Simulation summary

Mn1 O8 Sb2 Ti1 in Cmmm, No. 65 was studied in r2SCAN+U shifted to the HSE06 gap, where its refractive index n_a at 589 nm equals 2.42, its n_b(589 nm) equals 2.42 and its n (E ∥ c, λ = 589 nm) equals 2.41.
Br6 Ce1 Pb1 in R-3, No. 148 was studied in r2SCAN+rVV10 shifted to the HSE06 gap, where its ordinary refractive index at 589 nm equals 2.56 and its n (E ∥ c, λ = 589 nm) equals 2.65.
Rb3In(IO3)6 in P-1 was studied in r2SCAN shifted to the HSE06 gap, where its refractive index n at 51° from [010] (λ = 589 nm) equals 1.89, its refractive index at 589 nm in a direction 39° from the a axis equals 1.98 and its refractive index at 3° from [001] at a wavelength of 589 nm equals 2.01.
Cs1 Nb1 O6 U1 in P21/c, No. 14 was studied in r2SCAN shifted to the HSE06 gap, where its n_b(589 nm) equals 1.84, its index of refraction at 589 nm almost perpendicular to the ab-plane equals 1.86 and its refractive index at 589 nm in a direction 5° from the a axis equals 1.92.
Cs1 I1 Mo1 O6 in Pna21, No. 33 was studied in r2SCAN shifted to the HSE06 gap, where its refractive index n_a at 589 nm equals 2.14, its n_b(589 nm) equals 2.05 and its n (E ∥ c, λ = 589 nm) equals 2.06.
Ca2 Fe1 O6 Ta1 in P21/m, No. 11 was studied in r2SCAN+U shifted to the HSE06 gap, where its refractive index at 589 nm in a direction 21° from the a axis equals 2.17, its refractive index at 21° from [001] at a wavelength of 589 nm equals 2.18 and its n_b(589 nm) equals 2.19.
Be1 Cl4 Na2 in Pnma, No. 62 was studied in r2SCAN shifted to the HSE06 gap, where its refractive index n_a at 589 nm equals 1.60, its n_b(589 nm) equals 1.60 and its n (E ∥ c, λ = 589 nm) equals 1.61.
Within r2SCAN shifted to the HSE06 gap, K1 Rb3 Sn2 Zn2 in Pm, No. 6 is found to have a refractive index at 31° from [001] at a wavelength of 589 nm of 3.48, a n_b(589 nm) of 4.22 and a refractive index at 589 nm in a direction 49° from the a axis of 5.05.
Bi5 Br1 O7 in Cmce, No. 64 was studied in r2SCAN shifted to the HSE06 gap with spin–orbit coupling, where its refractive index n_a at 589 nm equals 2.40, its n_b(589 nm) equals 2.42 and its n (E ∥ c, λ = 589 nm) equals 2.38.
Cr1 Li4 O6 Pd1 in C2, No. 5 was studied in r2SCAN shifted to the HSE06 gap, where its index of refraction at 589 nm almost perpendicular to the ab-plane equals 2.25, its n_b(589 nm) equals 2.53 and its refractive index at 589 nm in a direction 5° from the a axis equals 2.73.
Within r2SCAN+rVV10 shifted to the HSE06 gap, Cl1 H12 N7 P2 in P-1, No. 2 is found to have a refractive index n at 39° from [010] (λ = 589 nm) of 1.63, a refractive index at 25° from [001] at a wavelength of 589 nm of 1.66 and a refractive index n at 56° from [010] (λ = 589 nm) of 1.70.
Within r2SCAN+rVV10 shifted to the HSE06 gap, Cl6 Rb1 Sr1 Y1 in P-31c, No. 163 is found to have an ordinary refractive index at 589 nm of 1.64 and a n (E ∥ c, λ = 589 nm) of 1.62.
K2BaGeSe4 in I-42m was studied in r2SCAN+rVV10 shifted to the HSE06 gap, where its ordinary refractive index at 589 nm equals 2.36 and its n (E ∥ c, λ = 589 nm) equals 2.42.
Within r2SCAN+U shifted to the HSE06 gap, La2MgNiO6 in C2/m is found to have a n_b(589 nm) of 2.49, a refractive index at 589 nm in a direction 54° from the a axis of 2.50 and a refractive index at 19° from [001] at a wavelength of 589 nm of 2.53.
Within r2SCAN shifted to the HSE06 gap, Ag1 F6 Ru1 in R-3, No. 148 is found to have an ordinary refractive index at 589 nm of 3.79 and a n (E ∥ c, λ = 589 nm) of 4.87.
Within r2SCAN+U shifted to the HSE06 gap, Ac2 O6 Sc1 V1 in P21/c, No. 14 is found to have a refractive index at 45° from [001] at a wavelength of 589 nm of 2.09, a n_b(589 nm) of 2.13 and a refractive index at 589 nm in a direction 11° from the a axis of 2.15.
YWN3 in P21/m was studied in r2SCAN shifted to the HSE06 gap, where its refractive index at 32° from [001] at a wavelength of 589 nm equals 2.62, its refractive index at 589 nm in a direction 51° from the a axis equals 2.78 and its n_b(589 nm) equals 2.81.
Within r2SCAN+U shifted to the HSE06 gap, Gd5 O12 V2 in C2, No. 5 is found to have a n (E ∥ c, λ = 589 nm) of 2.11, a n_b(589 nm) of 2.20 and a refractive index at 589 nm normal to the bc plane of 2.28.
Within r2SCAN shifted to the HSE06 gap, Ba1 Nb2 O6 in C2/m, No. 12 is found to have a n_b(589 nm) of 1.97, a refractive index at 13° from [001] at a wavelength of 589 nm of 1.99 and a refractive index at 589 nm in a direction 35° from the a axis of 2.10.
Within r2SCAN shifted to the HSE06 gap, B2 Ga1 Li3 O6 in P-1, No. 2 is found to have a refractive index at 38° from [001] at a wavelength of 589 nm of 1.58, a refractive index at 589 nm in a direction 15° from the a axis of 1.64 and a refractive index at 52° from [001] at a wavelength of 589 nm of 1.65.
O5 Sr2 W1 in Pnma, No. 62 was studied in r2SCAN shifted to the HSE06 gap, where its refractive index n_a at 589 nm equals 2.07, its n_b(589 nm) equals 2.11 and its n (E ∥ c, λ = 589 nm) equals 2.10.
Se2 Zr1 in R-3m, No. 166 was studied in r2SCAN+rVV10 shifted to the HSE06 gap, where its ordinary refractive index at 589 nm equals 4.57 and its n (E ∥ c, λ = 589 nm) equals 3.44.
NbSe2Br2 in C2/m was studied in r2SCAN+rVV10 shifted to the HSE06 gap, where its refractive index at 41° from [001] at a wavelength of 589 nm equals 2.62, its n_b(589 nm) equals 2.96 and its refractive index at 589 nm in a direction 19° from the a axis equals 2.98.
La1 Mn1 O6 Sr1 W1 in I-4, No. 82 was studied in r2SCAN+U shifted to the HSE06 gap, where its ordinary refractive index at 589 nm equals 2.34 and its n (E ∥ c, λ = 589 nm) equals 2.46.